Calculated properties

As2CaZr in I41/amd, spin-orbit: if heavy
functional: isotropic Eliashberg theory in r2SCAN
T_c from the isotropic Eliashberg equations using r2SCAN with any SOC correction applied: 0.0 K